Calculated properties

- Co<sub>4</sub>In<sub>3</sub>Mg in P4/mmm: rVV10 cell volume (8 atoms) 120.1 Å³
- Cu6In3AlGa2O12 in P-31m: GGA-PBE cell volume 303.5 Å³, number of atoms in the cell 24
- CHf<sub>3</sub>N<sub>2</sub> in C2/m: PET-OMat-S (machine-learned potential) cell volume (12 atoms) 143.7 Å³
- NbW2S6 in Cm: GFN1-xTB (tight binding) cell volume (18 atoms) 298.5 Å³